{"formula": "Pb4SeSTe2", "sg": "P4/mmm", "xc": "GGA-PBE", "unit-cell volume (8 atoms) [Å³]": 257.0}